YMo2W2Cu3O12 (space group C2/m) | DFT-PBEsol (remark: another spin order may be lower) | total spin moment per formula unit 0.62 μB
α-CeIr2Si2 | DFT-r2SCAN | total spin moment per formula unit 0.00 μB
TaWCuAl5 (space group Pmm2, No. 25) | DFT-r2SCAN | total spin moment per formula unit 0.00 μB
Sr2CuTaO6 (space group Fm-3m, No. 225) | DFT-r2SCAN | total spin moment per formula unit 0.00 μB
CaCo4Ga8 (space group I4/mmm, No. 139) | DFT-PBE | total spin moment per formula unit 0.00 μB
CsDySiS4 (space group P212121, No. 19) | DFT-r2SCAN (remark: 4f moments left out) | total spin moment per formula unit 0.00 μB
IrFe2Pt (space group P4/mmm) | DFT-PBE | total spin moment per formula unit 0.00 μB
Ba2Al3FeO8 (space group P3) | revTPSS | total spin moment per formula unit 5.00 μB